Computed values

With DFT (r2SCAN), we obtain for Tm$_3$Co$_2$Ge$_4$ (No. 12) an energy above hull (E$_{hull}$) of 1 meV atom⁻¹, a density of states at the Fermi level of 0.46 per eV per atom, a band value of the electronic specific heat coefficient of 9.81 mJ/(mol K²), a density of 9.38 g/cc and a total moment (4f moments not included) of 0.00 μB per formula unit. Calculations on PdSn$_3$ with 12/24 of the Sn sublattice occupied by Pb with DFT (r2SCAN) yield a volume change relative to the constituent elements of -4.21 %, a formation enthalpy of -0.257 eV/atom and an energy above competing phases of 0.044 eV/atom. With DFT (r2SCAN), we obtain for HfNbCu$_2$Si$_4$ (No. 99) an energy above hull (E$_{hull}$) of 4 meV atom⁻¹, a cohesive energy (E$_{coh}$) of 5.37 eV atom⁻¹, a density of states at the Fermi level of 0.17 per eV per atom, a band value of the electronic specific heat coefficient of 3.20 mJ/(mol K²), a density of 7.31 g/cc and a formation energy with SOC of -0.464 eV atom⁻¹. With PBEsol+DMFT, we obtain for Zn$_2$SbTi$_3$O$_8$ (No. 166) (+2% equibiaxial strain in (10-10), other strain components zero) an electronic heat capacity coefficient of 23.87 mJ/(mol K²). Calculations on stannite copper zinc germanium selenide (Cu2ZnGeSe4) (No. 121) with DFT (r2SCAN) yield an isobaric heat capacity at room temperature of 192.0 J/(mol K) and a specific heat capacity at room temperature of 0.330 J g⁻¹ K⁻¹. Calculations on GaAl$_3$As$_4$ (No. 6) with PET-OMAD-S (machine-learned potential) yield a min. optical phonon freq. at Γ (imag. as negative) of 55.09 cm-1, a mean linear thermal expansivity at room temperature of 3.629 10⁻⁶/K, a Grüneisen coefficient at a temperature of 300 K of 0.450, an isobaric heat capacity C$_p$ at room temperature of 180.00 J/(mol K) and a S_298.15 of 236.40 J/(mol K). With DFT (r2SCAN), we obtain for Ta6NiRu5 (Immm) an energy above hull (E$_{hull}$) of 97 meV atom⁻¹, a cohesive energy (E$_{coh}$) of 7.30 eV atom⁻¹, a density of states at the Fermi level of 0.80 per eV per atom, a band value of the electronic specific heat coefficient of 22.7 mJ/(mol K²), a density of 14.73 g/cc and a formation energy with SOC of -0.318 eV atom⁻¹. Calculations on PdPtAl (No. 62) with DFT (r2SCAN) yield an energy above hull (E$_{hull}$) of 19 meV atom⁻¹, a cohesive energy (E$_{coh}$) of 5.34 eV atom⁻¹, a density of states at the Fermi level of 0.32 per eV per atom, a band value of the electronic specific heat coefficient of 2.28 mJ/(mol K²), a density of 12.58 g/cc and a formation energy with SOC of -0.858 eV atom⁻¹. With DFT (r2SCAN), we obtain for Y$_6$PtP$_2$S$_3$ (No. 12) an energy above hull (E$_{hull}$) of 49 meV atom⁻¹, a cohesive energy (E$_{coh}$) of 5.82 eV atom⁻¹, a density of states at the Fermi level of 0.47 per eV per atom, a band value of the electronic specific heat coefficient of 13.4 mJ/(mol K²), a density of 5.48 g/cc and a formation energy with SOC of -1.985 eV atom⁻¹. Calculations on Zr$_2$TaRh (No. 123) with DFT (r2SCAN) yield an energy above hull (E$_{hull}$) of 58 meV atom⁻¹, a cohesive energy (E$_{coh}$) of 6.58 eV atom⁻¹, a density of states at the Fermi level of 0.76 per eV per atom, a band value of the electronic specific heat coefficient of 7.12 mJ/(mol K²), a density of 10.23 g/cc and a formation energy with SOC of -0.390 eV atom⁻¹. With DFT (r2SCAN), we obtain for Ca$_3$Ni$_3$Ga (No. 63) an energy above hull (E$_{hull}$) of 16 meV atom⁻¹, a cohesive energy (E$_{coh}$) of 3.55 eV atom⁻¹, a density of states at the Fermi level of 0.52 per eV per atom, a band value of the electronic specific heat coefficient of 8.54 mJ/(mol K²) and a density of 4.38 g/cc. Calculations on Cu$_3$Ni$_4$NbO$_{12}$ (No. 8) with r2SCAN+U yield an energy above hull (E$_{hull}$) of 153 meV atom⁻¹, a density of states at the Fermi level of 0.18 per eV per atom, a band value of the electronic specific heat coefficient of 8.6 mJ/(mol K²) and a density of 6.32 g/cc. With DFT (r2SCAN), we obtain for BaPd2SnP (P4/nmm) an energy above hull (E$_{hull}$) of 80 meV atom⁻¹, a cohesive energy (E$_{coh}$) of 4.16 eV atom⁻¹, a density of states at the Fermi level of 0.51 per eV per atom, a band value of the electronic specific heat coefficient of 5.95 mJ/(mol K²), a density of 7.73 g/cc and a formation energy with SOC of -0.783 eV atom⁻¹. Calculations on ZrSe2 (C2/m) with DFT (r2SCAN) yield a min. optical phonon freq. at Γ (imag. as negative) of 51.37 cm-1, a mean linear thermal expansivity at room temperature of 12.05 10⁻⁶/K, a Grüneisen coefficient at a temperature of 300 K of 0.946, an isobaric heat capacity C$_p$ at room temperature of 72.33 J/(mol K) and a S_298.15 of 114.60 J/(mol K). Calculations on Hf$_2$ZrIrN (No. 63) with DFT (r2SCAN) yield an energy above hull (E$_{hull}$) of 8 meV atom⁻¹, a cohesive energy (E$_{coh}$) of 7.36 eV atom⁻¹, a density of states at the Fermi level of 0.42 per eV per atom, a band value of the electronic specific heat coefficient of 5.00 mJ/(mol K²), a density of 13.16 g/cc and a formation energy with SOC of -1.304 eV atom⁻¹. Calculations on B2AsP (P-4m2) with DFT (r2SCAN) yield a S$_{vib}$ at 50 K of 1.2 J/(mol K), a S$_{vib}$ at 100 K of 8.0 J/(mol K), a S$_{vib}$ at 200 K of 28.8 J/(mol K), a S$_{vib}$ at 298 K of 50.0 J/(mol K), a S$_{vib}$ at 600 K of 103.6 J/(mol K) and a S$_{vib}$ at 1000 K of 150.4 J/(mol K). Calculations on a thin (110)-oriented layer of IrCoCuAl (thickness: approx. 8 Å) with PBEsol+DMFT yield an electronic heat capacity coefficient of 31.332 mJ/(mol K²). Calculations on Cs7Ag4 (C2/m) with r2SCAN+rVV10, harmonic yield a r2SCAN ratio of the top to the bottom of the first phonon gap (1 if gapless) of 1, a phonon zero-point energy computed with the r2SCAN functional of 9.9 meV atom⁻¹ and a vibrational entropy S$_{vib}$ at 298 K (r2SCAN) of 747 J/(mol K). With r2SCAN+rVV10, we obtain for amorphous Si81K13Ti6 oxide (remark: a learned potential made the glass; the cells have voids) a S$_{vib}$ at room temperature of 1.91 k_B per atom and a zero-point energy per atom of 98.1 meV atom⁻¹. With DFT (r2SCAN), we obtain for SrPtSi$_2$ (No. 63) an energy above hull (E$_{hull}$) of 13 meV atom⁻¹, a cohesive energy (E$_{coh}$) of 5.03 eV atom⁻¹, a density of states at the Fermi level of 0.40 per eV per atom, a band value of the electronic specific heat coefficient of 3.72 mJ/(mol K²), a density of 7.03 g/cc and a formation energy with SOC of -0.824 eV atom⁻¹. Calculations on CrRhGeO$_6$ (No. 102) with r2SCAN+U yield a S$_{vib}$ at 50 K of 2.7 J/(mol K), a S$_{vib}$ at 100 K of 18.9 J/(mol K), a S$_{vib}$ at 200 K of 72.0 J/(mol K), a S$_{vib}$ at 298 K of 126.0 J/(mol K), a S$_{vib}$ at 600 K of 253.8 J/(mol K) and a S$_{vib}$ at 1000 K of 361.8 J/(mol K). With DFT (r2SCAN), we obtain for Rb$_{10}$Au$_4$S (No. 166) an energy above hull (E$_{hull}$) of 47 meV atom⁻¹, a cohesive energy (E$_{coh}$) of 1.99 eV atom⁻¹, a density of states at the Fermi level of 0.59 per eV per atom, a band value of the electronic specific heat coefficient of 20.7 mJ/(mol K²), a density of 4.05 g/cc and a formation energy with SOC of -0.353 eV atom⁻¹. With PBEsol+DMFT, we obtain for ZrTiSb (No. 129) an electronic heat capacity coefficient of 5.442 mJ/(mol K²). With DFT (r2SCAN), we obtain for Fe$_2$Ni$_3$Zn (No. 123) an energy above hull (E$_{hull}$) of 19 meV atom⁻¹, a cohesive energy (E$_{coh}$) of 4.26 eV atom⁻¹, a density of states at the Fermi level of 0.48 per eV per atom, a band value of the electronic specific heat coefficient of 6.78 mJ/(mol K²) and a density of 8.64 g/cc. With r2SCAN+rVV10, harmonic, we obtain for Ag$_2$CdGeS$_4$ (No. 82) (element: Ge) a r2SCAN ratio of the top to the bottom of the first phonon gap (1 if gapless) of 1.22, a phonon zero-point energy computed with the r2SCAN functional of 34.0 meV atom⁻¹, a vibrational entropy S$_{vib}$ at 298 K (r2SCAN) of 296.0 J/(mol K), a Ge phonon band center from r2SCAN of 206 cm-1, a r²SCAN average force constant of germanium of 246 N/m and a 1D u$_{rms}$(Ge) at 0 K (r2SCAN) of 0.0426 Å. With r2SCAN+U, we obtain for TbCrO3 (Pnma) an isochoric molar heat capacity at 50 K of 12.5 J/(mol K), an isochoric molar heat capacity at 100 K of 35.0 J/(mol K), an isochoric molar heat capacity at 200 K of 73.5 J/(mol K), an isochoric molar heat capacity at 298 K of 95.0 J/(mol K), an isochoric molar heat capacity at 600 K of 115.5 J/(mol K) and an isochoric molar heat capacity at 1000 K of 121.5 J/(mol K). Calculations on As$_2$Te$_5$ (No. 12) with r2SCAN+rVV10 yield an energy above hull (E$_{hull}$) of 46 meV atom⁻¹, a cohesive energy (E$_{coh}$) of 2.62 eV atom⁻¹, a density of states at the Fermi level of 0.04 per eV per atom, a band value of the electronic specific heat coefficient of 0.70 mJ/(mol K²), a density of 6.00 g/cc and a formation energy with SOC of 0.041 eV atom⁻¹. Calculations on HfCoNiSi$_2$ (No. 119) with DFT (r2SCAN) yield an energy above hull (E$_{hull}$) of 18 meV atom⁻¹, a cohesive energy (E$_{coh}$) of 5.75 eV atom⁻¹, a density of states at the Fermi level of 0.34 per eV per atom, a band value of the electronic specific heat coefficient of 3.95 mJ/(mol K²), a density of 8.78 g/cc and a formation energy with SOC of -0.728 eV atom⁻¹. Calculations on Ca$_7$Co$_4$Sn$_{13}$ (No. 83) with DFT (r2SCAN) yield an energy above hull (E$_{hull}$) of 68 meV atom⁻¹, a cohesive energy (E$_{coh}$) of 3.57 eV atom⁻¹, a density of states at the Fermi level of 0.47 per eV per atom, a band value of the electronic specific heat coefficient of 26.4 mJ/(mol K²), a density of 5.97 g/cc and a formation energy with SOC of -0.407 eV atom⁻¹. Calculations on Ti$_2$TaW$_2$Mo$_4$ (No. 12) with DFT (r2SCAN) yield an energy above hull (E$_{hull}$) of 32 meV atom⁻¹, a cohesive energy (E$_{coh}$) of 6.31 eV atom⁻¹, a density of states at the Fermi level of 0.71 per eV per atom, a band value of the electronic specific heat coefficient of 15.12 mJ/(mol K²), a density of 11.88 g/cc and a formation energy with SOC of -0.112 eV atom⁻¹. Calculations on MoWAl$_{10}$ (No. 149) with PBEsol+DMFT yield an electronic heat capacity coefficient of 4.88 mJ/(mol K²). With DFT (r2SCAN), we obtain for VCoNiIr (Pmmm) an energy above hull (E$_{hull}$) of 21 meV atom⁻¹, a cohesive energy (E$_{coh}$) of 5.59 eV atom⁻¹, a density of states at the Fermi level of 0.46 per eV per atom, a band value of the electronic specific heat coefficient of 4.32 mJ/(mol K²), a density of 12.45 g/cc and a formation energy with SOC of -0.300 eV atom⁻¹.